{"formula": "CsRa2Nb3O10", "sg": "P4/mmm", "xc": "r2SCAN", "electron mass (in the ab plane) [m_e]": 0.31}
{"formula": "LaYCu4", "sg": "Immm", "xc": "r2SCAN", "unscreened plasma energy of free electrons [eV]": 4.46, "least unscreened plasma energy over polarisations [eV]": 3.30, "lowest plasmon [eV]": 11.96, "plasmonic quality −ε1/ε2 at 633 nm": 1.6, "sunlight absorbed by an opaque piece [%]": 30, "daylight through a 10 nm film [%]": 50}
{"formula": "ReCrB2", "sg": "Amm2", "xc": "SOGGA11", "calculated band gap [eV]": 0.00}
{"formula": "Ca2Co3O5", "sg": "Cmmm", "xc": "MACE-MPA-0 (machine-learned potential)", "highest zone-centre vibration of the computed cell [cm⁻¹]": 449.7}
{"formula": "ZnCoTi(PO4)3", "sg": "R3c", "xc": "r2SCAN+U", "largest spin moment within a sphere [μB]": 3.06, "mean spin splitting in the top 1 eV of filled states [eV]": 0.009, "mean spin splitting in the bottom 1 eV of empty states [eV]": 0.003, "best other order less best altermagnet [meV per magnetic atom]": 9.0}
{"formula": "Sc6Os7Al16", "sg": "Fm-3m", "xc": "r2SCAN", "interband ε2 (3 eV)": 9.5, "interband ε2 (5 eV)": 9.5}
{"formula": "Cd5S2Se3", "sg": "Cm", "case": "Al atom occupying a Cd lattice site (site 4 of 5), 1 of 15 replaced", "xc": "HSE06", "remark": "doubtful", "net spin moment of the cell [μB]": 0.000, "largest spin moment on one atom [μB]": 0.000}
{"formula": "RbK2PaS4", "sg": "P2/m", "xc": "r2SCAN+rVV10 shifted to the HSE06 gap", "refractive index at 589 nm (at 54° from a)": 2.03, "refractive index at 589 nm (along b)": 2.21, "refractive index at 589 nm (at 34° from c)": 2.27}